Computed values

* NH4VO3 [Pbcm]: the Bethe-Salpeter equation (on r2SCAN's bands) binding energy of the lowest singlet exciton by the Bethe-Salpeter equation 2.070 eV, height of the first bright exciton above the lowest singlet 0.000 meV, separation of the lowest singlet from the first that isn't dark 0.000 meV, total oscillator strength of the first bright exciton 0.11 per nm³, best-polarised oscillator strength of the first bright exciton 0.3 per nm³, height of the lowest singlet exciton above the lowest triplet 336.3 meV